DFT results

compound	space group	theory	result
γ-TaON	-	r2SCAN+rVV10	cell volume (Z = 8) 321.1 Å³; volume per atom 13.38 Å³
W$_3$CrO$_{12}$	Cm, #8	PET-OMAD-S (machine-learned potential)	cell volume 435.3 Å³; number of formula units Z 2
HgSnSeTe	P4/mmm, #123	r2SCAN+rVV10	cell volume 108.8 Å³; number of atoms in the cell 4
Ti3Mo3Au2	R32	r2SCAN+rVV10	cell volume (hexagonal axes, 24 atoms) 382.0 Å³
Li$_4$GeO$_4$	P-43m, #215	r2SCANh	cell volume 80.64 Å³; number of atoms in the cell 9
Ba2Mo2CO5	P4/mmm	DFT (r2SCAN)	cell volume (10 atoms) 134.2 Å³
Li3N	Pm-3m	MS-PBEl	cell volume (Z = 1) 58.29 Å³; volume per atom 14.57 Å³
In3GaP3As	Amm2	DFT (r2SCAN)	cell volume 399.4 Å³; number of atoms in the cell 16